Simulation summary

Formula, Symmetry, Theory, Result
Fe2Pd2Ni3Pt3, No. 1, EAM (force field), volume of the conventional unit cell 127.8 Å³; number of atoms in the cell 10
V3Fe2B14, R-3m, r²SCAN, volume of the unit cell (hexagonal axes) 424.7 Å³; number of atoms in the cell 57
CsCaBr3, No. 63, BLYP, unit cell volume 794.3 Å³; number of formula units Z 4
CaIn, No. 139, r2SCAN+rVV10, unit cell volume 444.5 Å³; number of atoms in the cell 16; volume per atom 27.78 Å³